First-principles data

r2SCAN gives Mn5As2Se2 (Pccm) a unit cell volume of 404.8 Å³, a number of atoms in the cell of 18 and a volume per atom of 22.49 Å³.

r2SCAN predicts that Cu2ZrSe2S (C2/m) has a unit cell volume (Z = 4) of 492.7 Å³.

PBEsol predicts that WNbVMoO10 (Pmm2) has a unit cell volume (Z = 1) of 188.9 Å³.

r2SCAN gives Y4CuGa (C2/c) a unit cell volume of 642.2 Å³ and a number of atoms in the cell of 24.

PBEsol gives CaLaNi2Si4 (Amm2) a unit cell volume of 271.6 Å³ and a number of formula units Z of 2.

LDA predicts that SbAsTeSe2 (Cm) has a unit cell volume of 519.4 Å³ and a number of atoms in the cell of 20.

r2SCAN predicts that VCrP2 (P-3m1) has a unit cell volume (Z = 1) of 56.60 Å³ and a volume per atom of 14.15 Å³.

vdW-DF3-opt1 predicts that Hf5Mn3 (P4/mmm) has a unit cell volume (Z = 1) of 134.1 Å³.

r2SCAN gives Y3Ir8Zn (R3m) a unit cell volume (hexagonal axes) of 627.1 Å³ and a number of atoms in the cell of 36.

MACE-MPA-0 (machine-learned potential) predicts that Zr4MnAl7 (Amm2) has a unit cell volume (24 atoms) of 418.4 Å³.

vdW-DF-cx predicts that Mn4S3Te (Cm) (remark: not the ground state) has a unit cell volume of 376.9 Å³ and a number of atoms in the cell of 16.

PBEsol predicts that LiZrPdIn (F-43m) has a unit cell volume (16 atoms) of 269.4 Å³.

PET-MAD-S 1.6+D3(BJ) (machine-learned potential) gives FrRb2TaTe4 (I-42m) a unit cell volume of 706.4 Å³ and a number of atoms in the cell of 16.

r²SCAN+D3(BJ) gives HfSn3S6Te2 (P3m1) a unit cell volume (12 atoms) of 298.4 Å³.

LDA predicts that PSbO4 (Cmmm) has a unit cell volume (12 atoms) of 130.0 Å³ and a volume per atom of 10.83 Å³.

SevenNet-0 (machine-learned potential) predicts that ScRuGe2 (Fm-3m) has a unit cell volume (Z = 4) of 252.9 Å³ and a volume per atom of 15.81 Å³.

RPBE gives Ca5(PO4)3F (P63/m) a unit cell volume (42 atoms) of 566.2 Å³.

PBEsol predicts that Al3PAs2 (Imm2) has a unit cell volume (12 atoms) of 264.4 Å³.

r2SCAN predicts that Ti3WC4 (Pm-3m) has a unit cell volume (8 atoms) of 80.80 Å³.

PBE+D3(BJ) gives TaW3S4Se4 (P3m1) a unit cell volume of 227.3 Å³ and a number of atoms in the cell of 12.

rev-vdW-DF2 predicts that Cd2HfZrN4 (P2/m) has a unit cell volume of 103.2 Å³ and a number of formula units Z of 1.

r2SCAN gives AcVO4 (P21/c) a unit cell volume of 358.3 Å³ and a number of atoms in the cell of 24.

AM05 gives PbS2 (Pnnm) a unit cell volume of 166.7 Å³, a number of formula units Z of 2 and a volume per atom of 27.78 Å³.

HSE06 predicts that FeSc4Al3O12 (P-6m2) has a unit cell volume (20 atoms) of 211.0 Å³.